| Compound | Space group | Functional | Remark | Result |
|---|---|---|---|---|
| Cu3IrO5 | P2/m | r2SCAN | - | total magnetic moment 0.00 μB per formula unit |
| Rb$_{2}$K$_{2}$ZnP$_{2}$ | #166 | LAK | - | total spin moment 0.00 μB/formula unit |
| Li$_{2}$Mg(CO$_{3}$)$_{2}$ | #2 | HSE06 | - | total spin moment 0.00 μB/formula unit |
| ErPtGe | #62 | r2SCAN | 4f moments left out | magnetic moment per formula unit 0.00 μB |